[r2SCAN+rVV10] Ba2InSbTe5 [Cmc21]: second-order elastic constant C11 = 65.4 GPa, second-order elastic constant C12 = 19.4 GPa, second-order elastic constant C13 = 30.0 GPa, second-order elastic constant C22 = 48.7 GPa, second-order elastic constant C23 = 21.9 GPa, second-order elastic constant C33 = 47.8 GPa
[r2SCAN+rVV10] C12H10Cl2N2S2 [Cc]: second-order elastic constant C46 = 0.9 GPa
[DFT (r2SCAN)] La2NiPt3Al4 [P-4m2] (remark: elastically unstable): second-order elastic constant C11 = 158 GPa, second-order elastic constant C12 = 89.9 GPa, second-order elastic constant C13 = 106 GPa, second-order elastic constant C33 = 157 GPa, second-order elastic constant C44 = 19.9 GPa, second-order elastic constant C66 = -3.8 GPa
[DFT (r2SCAN)] YAg(CO3)2 [C2/c]: second-order elastic constant C44 = 0.5 GPa, second-order elastic constant C55 = 41.7 GPa, second-order elastic constant C66 = 64.7 GPa, second-order elastic constant C15 = 10.9 GPa, second-order elastic constant C25 = 3.9 GPa, second-order elastic constant C35 = 41.6 GPa
[DFT (r2SCAN)] Ag5In2F12 [C2/m]: second-order elastic constant C11 = 31.6 GPa, second-order elastic constant C12 = 36.0 GPa, second-order elastic constant C13 = 41.3 GPa, second-order elastic constant C22 = 129 GPa, second-order elastic constant C23 = 55.2 GPa, second-order elastic constant C33 = 73.9 GPa
[DFT (r2SCAN)] SrLa3In2 [Pmm2]: second-order elastic constant C11 = 69.6 GPa, second-order elastic constant C12 = 17.7 GPa, second-order elastic constant C13 = 35.0 GPa, second-order elastic constant C22 = 70.2 GPa, second-order elastic constant C23 = 16.1 GPa, second-order elastic constant C33 = 69.9 GPa
[DFT (r2SCAN)] SrGaP [Pnma]: second-order elastic constant C11 = 87.3 GPa, second-order elastic constant C12 = 24.9 GPa, second-order elastic constant C13 = 31.3 GPa, second-order elastic constant C22 = 97.8 GPa, second-order elastic constant C23 = 33.6 GPa, second-order elastic constant C33 = 93.5 GPa
[r2SCAN+U] CsCrV2O7 [P2/c]: second-order elastic constant C44 = 63.2 GPa, second-order elastic constant C55 = 25.9 GPa, second-order elastic constant C66 = 40.9 GPa, second-order elastic constant C15 = -4.5 GPa, second-order elastic constant C25 = -11.8 GPa, second-order elastic constant C35 = -20.2 GPa
[DFT (r2SCAN)] TaZnAl [Amm2]: second-order elastic constant C11 = 296 GPa, second-order elastic constant C12 = 94.6 GPa, second-order elastic constant C13 = 97.9 GPa, second-order elastic constant C22 = 332 GPa, second-order elastic constant C23 = 79.4 GPa, second-order elastic constant C33 = 344 GPa
[r2SCAN+rVV10] C13H14Br2Ti [C2/c]: second-order elastic constant C44 = 7.1 GPa, second-order elastic constant C55 = 7.0 GPa, second-order elastic constant C66 = 5.1 GPa, second-order elastic constant C15 = 1.9 GPa, second-order elastic constant C25 = -4.0 GPa, second-order elastic constant C35 = -1.9 GPa
[DFT (r2SCAN)] DyPdGe [Imm2]: second-order elastic constant C11 = 202 GPa, second-order elastic constant C12 = 56.3 GPa, second-order elastic constant C13 = 108 GPa, second-order elastic constant C22 = 147 GPa, second-order elastic constant C23 = 66.9 GPa, second-order elastic constant C33 = 192 GPa
[DFT (r2SCAN)] Hf2PtAu3 [P4mm]: second-order elastic constant C11 = 230 GPa, second-order elastic constant C12 = 174 GPa, second-order elastic constant C13 = 128 GPa, second-order elastic constant C33 = 339 GPa, second-order elastic constant C44 = 75.8 GPa, second-order elastic constant C66 = 121 GPa
[r2SCAN+rVV10] antiperovskite La3InO: second-order elastic constant C11 = 133 GPa, second-order elastic constant C12 = 42.5 GPa, second-order elastic constant C44 = 39.1 GPa
[DFT (r2SCAN)] BiF3 [Pnma]: second-order elastic constant C11 = 147 GPa, second-order elastic constant C12 = 31.8 GPa, second-order elastic constant C13 = 19.4 GPa, second-order elastic constant C22 = 166 GPa, second-order elastic constant C23 = 45.5 GPa, second-order elastic constant C33 = 107 GPa
[r2SCAN+U] Fe2P2O7·2H2O [P21/c]: second-order elastic constant C46 = -8.7 GPa
[DFT (r2SCAN)] Zr2Ir3Al9 [Cmcm]: second-order elastic constant C11 = 320 GPa, second-order elastic constant C12 = 94.9 GPa, second-order elastic constant C13 = 78.9 GPa, second-order elastic constant C22 = 324 GPa, second-order elastic constant C23 = 81.5 GPa, second-order elastic constant C33 = 287 GPa
[r2SCAN+rVV10] C9H13NO2S [P21]: second-order elastic constant C46 = 0.6 GPa
[DFT (r2SCAN)] half-Heusler MgNiSb: second-order elastic constant C11 = 159 GPa, second-order elastic constant C12 = 60.2 GPa, second-order elastic constant C44 = 49.0 GPa
[DFT (r2SCAN)] SrPd4CuIn2 [R-3m]: second-order elastic constant C11 = 140 GPa, second-order elastic constant C12 = 97.9 GPa, second-order elastic constant C13 = 50.5 GPa, second-order elastic constant C33 = 77.7 GPa, second-order elastic constant C44 = 17.3 GPa, second-order elastic constant C14 = -16.4 GPa
[DFT (r2SCAN)] Mn(IO3)2 [P21]: second-order elastic constant C11 = 87.7 GPa, second-order elastic constant C12 = 21.1 GPa, second-order elastic constant C13 = 27.8 GPa, second-order elastic constant C22 = 23.3 GPa, second-order elastic constant C23 = 27.3 GPa, second-order elastic constant C33 = 92.6 GPa
[r2SCAN+rVV10] AuSnF6 [P-1]: second-order elastic constant C44 = 11.0 GPa, second-order elastic constant C55 = 27.6 GPa, second-order elastic constant C66 = 11.8 GPa, second-order elastic constant C14 = 10.3 GPa, second-order elastic constant C15 = -3.7 GPa, second-order elastic constant C16 = 5.5 GPa
[DFT (r2SCAN)] ScHfC [Pmmn]: second-order elastic constant C11 = 259 GPa, second-order elastic constant C12 = 61.3 GPa, second-order elastic constant C13 = 49.6 GPa, second-order elastic constant C22 = 324 GPa, second-order elastic constant C23 = 56.5 GPa, second-order elastic constant C33 = 174 GPa
[DFT (r2SCAN)] ErMoO4F [P21/c]: second-order elastic constant C11 = 160 GPa, second-order elastic constant C12 = 70.2 GPa, second-order elastic constant C13 = 66.2 GPa, second-order elastic constant C22 = 153 GPa, second-order elastic constant C23 = 64.2 GPa, second-order elastic constant C33 = 167 GPa
[DFT (r2SCAN)] Ba2Pd [Pnma] (remark: elastically unstable): second-order elastic constant C44 = 9.2 GPa, second-order elastic constant C55 = -0.8 GPa, second-order elastic constant C66 = 8.5 GPa
[DFT (r2SCAN)] ScZnGaGe [Pmmm]: second-order elastic constant C11 = 167 GPa, second-order elastic constant C12 = 60.0 GPa, second-order elastic constant C13 = 54.6 GPa, second-order elastic constant C22 = 146 GPa, second-order elastic constant C23 = 63.7 GPa, second-order elastic constant C33 = 110 GPa
[r2SCAN+rVV10] ZrSeS [Pmn21]: second-order elastic constant C11 = 125 GPa, second-order elastic constant C12 = 26.9 GPa, second-order elastic constant C13 = 9.3 GPa, second-order elastic constant C22 = 125 GPa, second-order elastic constant C23 = 9.1 GPa, second-order elastic constant C33 = 33.7 GPa
[DFT (r2SCAN)] HfZrC [C2/m]: second-order elastic constant C11 = 214 GPa, second-order elastic constant C12 = 31.4 GPa, second-order elastic constant C13 = 134 GPa, second-order elastic constant C22 = 316 GPa, second-order elastic constant C23 = 83.4 GPa, second-order elastic constant C33 = 196 GPa
[DFT (r2SCAN)] MgTi2O5 [P21]: second-order elastic constant C11 = 287 GPa, second-order elastic constant C12 = 91.1 GPa, second-order elastic constant C13 = 159 GPa, second-order elastic constant C22 = 269 GPa, second-order elastic constant C23 = 111 GPa, second-order elastic constant C33 = 302 GPa
[DFT (r2SCAN)] MgGa2SnO6 [R3]: second-order elastic constant C15 = -1.1 GPa
[DFT (r2SCAN)] La2NiCu3 [Pmm2]: second-order elastic constant C44 = 5.4 GPa, second-order elastic constant C55 = 16.2 GPa, second-order elastic constant C66 = 16.7 GPa
[DFT (r2SCAN)] TiPt2Cu2 [C2/m]: second-order elastic constant C11 = 299 GPa, second-order elastic constant C12 = 190 GPa, second-order elastic constant C13 = 146 GPa, second-order elastic constant C22 = 266 GPa, second-order elastic constant C23 = 171 GPa, second-order elastic constant C33 = 287 GPa
[DFT (r2SCAN)] Cu2Al2Se3S [C2]: second-order elastic constant C46 = 0.2 GPa